Compound & Symmetry & Method & Result \\
\hline
rhombohedral Sc$_2$S$_2$Se & R$\bar{3}$m, rhombohedral & HSEsol & electron band mass 0.73 m_0 \\
V3Fe2Pt3 & Immm & r²SCAN & on-site magnetic moment m_Fe 2.95 μ_B \\